Simulation summary

Q: What does HSE06 give for neutral interstitial O in NbPd$_{14}$Al [P4/mmm] (32-atom cell)?
A: The density of electronic states g(E) within roughly 0.4 eV on either side of the Fermi level is 0.592 states/eV per atom.

Q: What does r2SCAN give for a neutral missing Ti atom (site 1 of 3) in Ti$_3$PtSi$_4$ [Pm] (32-atom cell)?
A: The density of electronic states g(E) within roughly 0.4 eV on either side of the Fermi level is 0.518 states/eV per atom.